DFT results

Within r2SCAN, Ga4Rh2RuCa in R-3m is found to have a g(E_F) of 0.27 per eV per atom.

YRuPtSi2 in I-4m2 was studied in r2SCAN, where its g(E_F) equals 0.39 per eV per atom.

Bi2Au2Sr3 in C2/m was studied in r2SCAN+rVV10, where its g(E_F) equals 0.40 per eV per atom.

Within r2SCAN+rVV10, La4Sb2O in P2_1/m is found to have a g(E_F) of 0.59 per eV per atom.

Within r2SCAN, Hf6FeRu5 in Immm is found to have a g(E_F) of 0.21 per eV per atom.

Sc4ON3 in Pm-3m was studied in r2SCAN, where its g(E_F) equals 0.16 per eV per atom.

Within r2SCAN, CuNi14Ge in Amm2 is found to have a g(E_F) of 1.05 per eV per atom.

Ca2Rh3Ga5 in Ibam was studied in r2SCAN, where its g(E_F) equals 0.53 per eV per atom.

Within r2SCAN, La4IrPd in P21/m is found to have a g(E_F) of 1.03 per eV per atom.

Zn5Pt6Co in Immm was studied in r2SCAN, where its g(E_F) equals 0.29 per eV per atom.

Within r2SCAN, IrNi2Sr2 in C2/c is found to have a g(E_F) of 0.51 per eV per atom.

SnRhZr10Sb4 in I422 was studied in r2SCAN, where its g(E_F) equals 0.72 per eV per atom.